Simulation summary

crystal; symmetry; theory; total magnetic moment per atom [Bohr magnetons per atom]
Cd2Hf2N; P-3m1; DFT-LDA; 0.00